Simulation summary

At the r²SCAN+rVV10 level, cubic C(100)/tetragonal ZnSiAs2(100) shows a shortest distance across of 1.95 Å.
At the r²SCAN+rVV10 level, cubic Fe(110)/cubic GaP(110) shows a shortest distance across of 2.27 Å and an interface dipole of 0.67 eV.